DFT results

Within r²SCAN with spin–orbit coupling, electrons in Ca3(BH4)3(BO3) in Cmc21 is found to have a maximum PF/τ at room temperature of 4.0 ×10¹⁰ W/(m K² s), a maximum PF/τ at 600 K of 11 ×10¹⁰ W/(m K² s) and a maximum PF/τ at 900 K of 18 ×10¹⁰ W/(m K² s).
Electrons in Rb2TeI6 in Fm-3m was studied in r²SCAN with spin–orbit coupling, where its maximum PF/τ at room temperature equals 8.4 ×10¹⁰ W/(m K² s), its maximum PF/τ at 600 K equals 22 ×10¹⁰ W/(m K² s) and its maximum PF/τ at 900 K equals 34 ×10¹⁰ W/(m K² s).
N-type conduction in Hf2RuPdSb2 in I-42d was studied in r²SCAN with spin–orbit coupling (remark: The undoped crystal's own electrons and holes change the coefficient by 10 μV/K or more up to 10¹⁹ per cm³ at 900 K, and the second set's often at heavier doping and lower temperature too. Those values hang on the gap, and on giving electrons and holes the same relaxation time. HSE06 gives these bands a gap of 1.12 eV), where its maximum PF/τ at room temperature equals 6.8 ×10¹⁰ W/(m K² s), its maximum PF/τ at 600 K equals 19 ×10¹⁰ W/(m K² s) and its maximum PF/τ at 900 K equals 33 ×10¹⁰ W/(m K² s).
Within r²SCAN with spin–orbit coupling, n-type conduction in Cu2HgGeTe2Se2 in C2 (remark: The undoped crystal's own electrons and holes change the coefficient by 10 μV/K or more up to 10¹⁹ per cm³ at 300 K, up to 10¹⁹ at 600 K and up to 10²⁰ at 900 K, and the second set's often at heavier doping and lower temperature too. Those values hang on the overlap, and on giving electrons and holes the same relaxation time. r2SCAN can close a real gap. HSE06 gives these bands a gap of 0.34 eV) is found to have a (S²σ/τ)_max at room temperature subject to abs(S) ≥ 100 μV/K of 3.6 ×10¹⁰ W/(m K² s), a (S²σ/τ)_max at T = 600 K subject to abs(S) ≥ 100 μV/K of 11 ×10¹⁰ W/(m K² s) and a (S²σ/τ)_max at T = 900 K subject to abs(S) ≥ 100 μV/K of 20 ×10¹⁰ W/(m K² s).
Within HSE06 with spin–orbit coupling, electrons in Ba3WO6 in C2/m is found to have a (S²σ/τ)_max at room temperature subject to abs(S) ≥ 100 μV/K of 5.0 ×10¹⁰ W/(m K² s).
Within HSE06 with spin–orbit coupling, valence-band holes in InTe (indium monotelluride) in R-3m is found to have a maximum PF/τ at room temperature of 3.4 ×10¹⁰ W/(m K² s), a maximum PF/τ at 600 K of 8.9 ×10¹⁰ W/(m K² s) and a maximum PF/τ at 900 K of 15 ×10¹⁰ W/(m K² s).
Within HSE06 with spin–orbit coupling, holes in Ag3MoO3F3 in R3 is found to have a maximum PF/τ at room temperature of 14 ×10¹⁰ W/(m K² s), a maximum PF/τ at 600 K of 23 ×10¹⁰ W/(m K² s) and a maximum PF/τ at 900 K of 24 ×10¹⁰ W/(m K² s).
N-type conduction in Ba2Cu2HfSe5 in C2/m was studied in r²SCAN with spin–orbit coupling (remark: The undoped crystal's own electrons and holes change the coefficient by 10 μV/K or more up to 10¹⁸ per cm³ at 300 K, up to 10¹⁹ at 600 K and up to 10²⁰ at 900 K, and the second set's often at heavier doping and lower temperature too. Those values hang on the gap, and on giving electrons and holes the same relaxation time. r2SCAN usually makes a gap too narrow. HSE06 gives these bands a gap of 0.67 eV), where its maximum PF/τ at room temperature equals 5.4 ×10¹⁰ W/(m K² s), its maximum PF/τ at 600 K equals 16 ×10¹⁰ W/(m K² s) and its maximum PF/τ at 900 K equals 23 ×10¹⁰ W/(m K² s).
N-type conduction in cubic rubidium cadmium trifluoride was studied in r²SCAN with spin–orbit coupling, where its maximum PF/τ at room temperature equals 2.8 ×10¹⁰ W/(m K² s), its maximum PF/τ at 600 K equals 7.8 ×10¹⁰ W/(m K² s) and its maximum PF/τ at 900 K equals 14 ×10¹⁰ W/(m K² s).
Valence-band holes in CdIn2Se4 (cadmium indium selenide) in I-42m was studied in r²SCAN with spin–orbit coupling, where its (S²σ/τ)_max at room temperature subject to abs(S) ≥ 100 μV/K equals 8.6 ×10¹⁰ W/(m K² s).
Within HSE06 with spin–orbit coupling, holes in As2SeS2 in R-3m is found to have a maximum PF/τ at room temperature of 28 ×10¹⁰ W/(m K² s), a maximum PF/τ at 600 K of 64 ×10¹⁰ W/(m K² s) and a maximum PF/τ at 900 K of 92 ×10¹⁰ W/(m K² s).
Valence-band holes in Cu2ZnSiSe2S2 in Fmm2 was studied in r²SCAN with spin–orbit coupling, where its maximum PF/τ at room temperature equals 20 ×10¹⁰ W/(m K² s), its maximum PF/τ at 600 K equals 50 ×10¹⁰ W/(m K² s) and its maximum PF/τ at 900 K equals 71 ×10¹⁰ W/(m K² s).
N-type conduction in Ca2Sb2O2Se3 in C2/m was studied in r²SCAN with spin–orbit coupling (remark: The undoped crystal's own electrons and holes change the coefficient by 10 μV/K or more up to 10¹⁸ per cm³ at 600 K and up to 10¹⁹ at 900 K, and the second set's often at heavier doping and lower temperature too. Those values hang on the gap, and on giving electrons and holes the same relaxation time. r2SCAN usually makes a gap too narrow. HSE06 gives these bands a gap of 0.63 eV), where its (S²σ/τ)_max at room temperature subject to abs(S) ≥ 100 μV/K equals 9.4 ×10¹⁰ W/(m K² s) and its (S²σ/τ)_max at T = 600 K subject to abs(S) ≥ 100 μV/K equals 55 ×10¹⁰ W/(m K² s).
N-type conduction in Al17O21N3 in P1 was studied in HSE06 with spin–orbit coupling, where its maximum PF/τ at room temperature equals 2.6 ×10¹⁰ W/(m K² s), its maximum PF/τ at 600 K equals 7.1 ×10¹⁰ W/(m K² s) and its maximum PF/τ at 900 K equals 13 ×10¹⁰ W/(m K² s).
N-type conduction in ZnSnF4 in P-1 was studied in HSE06 with spin–orbit coupling, where its maximum PF/τ at room temperature equals 7.5 ×10¹⁰ W/(m K² s), its maximum PF/τ at 600 K equals 21 ×10¹⁰ W/(m K² s) and its maximum PF/τ at 900 K equals 36 ×10¹⁰ W/(m K² s).
Valence-band holes in BaCa2Bi2 in P-3m1 was studied in r²SCAN with spin–orbit coupling (remark: The undoped crystal's own electrons and holes change the coefficient by 10 μV/K or more up to 10¹⁸ per cm³ at 900 K, and the second set's often at heavier doping and lower temperature too. Those values hang on the gap, and on giving electrons and holes the same relaxation time. r2SCAN usually makes a gap too narrow. HSE06 gives these bands a gap of 1.18 eV), where its maximum PF/τ at room temperature equals 8.1 ×10¹⁰ W/(m K² s), its maximum PF/τ at 600 K equals 21 ×10¹⁰ W/(m K² s) and its maximum PF/τ at 900 K equals 29 ×10¹⁰ W/(m K² s).
Electrons in C16H14CdN6S4 in P-1 was studied in r²SCAN with spin–orbit coupling (remark: The electrons are so heavy that they may hop rather than move in bands, which the calculation assumes), where its maximum PF/τ at room temperature equals 3.2 ×10¹⁰ W/(m K² s), its maximum PF/τ at 600 K equals 2.0 ×10¹⁰ W/(m K² s) and its maximum PF/τ at 900 K equals 1.5 ×10¹⁰ W/(m K² s).
Within HSE06 with spin–orbit coupling, valence-band holes in ordered CaTe0.5Se0.25S0.25 in P2/m is found to have a maximum PF/τ at room temperature of 2.7 ×10¹⁰ W/(m K² s), a maximum PF/τ at 600 K of 8.5 ×10¹⁰ W/(m K² s) and a maximum PF/τ at 900 K of 17 ×10¹⁰ W/(m K² s).
Within HSE06 with spin–orbit coupling, valence-band holes in wurtzite-stannite Ag2ZnGeS4 is found to have a (S²σ/τ)_max at room temperature subject to abs(S) ≥ 100 μV/K of 6.9 ×10¹⁰ W/(m K² s).
Holes in AgAsSe2 in R-3m was studied in HSE06 with spin–orbit coupling, where its maximum PF/τ at room temperature equals 64 ×10¹⁰ W/(m K² s), its maximum PF/τ at 600 K equals 150 ×10¹⁰ W/(m K² s) and its maximum PF/τ at 900 K equals 220 ×10¹⁰ W/(m K² s).
Valence-band holes in LiLa2HO3 in Immm was studied in HSE06 with spin–orbit coupling, where its maximum PF/τ at room temperature equals 9.2 ×10¹⁰ W/(m K² s), its maximum PF/τ at 600 K equals 18 ×10¹⁰ W/(m K² s) and its maximum PF/τ at 900 K equals 25 ×10¹⁰ W/(m K² s).
N-type conduction in Zr3Pt4Sb4 in I-42m was studied in HSE06 with spin–orbit coupling, where its maximum PF/τ at room temperature equals 10 ×10¹⁰ W/(m K² s), its maximum PF/τ at 600 K equals 34 ×10¹⁰ W/(m K² s) and its maximum PF/τ at 900 K equals 58 ×10¹⁰ W/(m K² s).
Electrons in zabuyelite (Li2CO3) in C2/c was studied in r²SCAN with spin–orbit coupling, where its maximum PF/τ at room temperature equals 8.9 ×10¹⁰ W/(m K² s), its maximum PF/τ at 600 K equals 21 ×10¹⁰ W/(m K² s) and its maximum PF/τ at 900 K equals 31 ×10¹⁰ W/(m K² s).
N-type conduction in Y3Ag3TeS8 in R-3m was studied in r²SCAN with spin–orbit coupling, where its maximum PF/τ at room temperature equals 11 ×10¹⁰ W/(m K² s), its maximum PF/τ at 600 K equals 26 ×10¹⁰ W/(m K² s) and its maximum PF/τ at 900 K equals 30 ×10¹⁰ W/(m K² s).